First-principles data

When La$_4$AuAl (P2$_1$/m) is calculated with r2SCAN, the volume of the unit cell is 364.7 Å³, the number of formula units Z is 2 and the volume per atom is 30.39 Å³. We ran r2SCAN on MnNi$_2$Zn$_4$ (R$\bar{3}$m) and found that its volume of the unit cell (hexagonal axes, 21 atoms) is 269.5 Å³.